Simulation summary

With DFT-r2SCAN, we obtain for Ag₂TeS₃ [C2/c, no. 15] a computed band gap with SOC of 0.00 eV.
Calculations on a random alloy of Ba0.875Sr0.125Cu2O2 [I41/amd] with DFT-HSE06 yield a computed band gap with SOC of 2.61 eV and a computed bowing parameter b of the energy gap of 0.14 eV.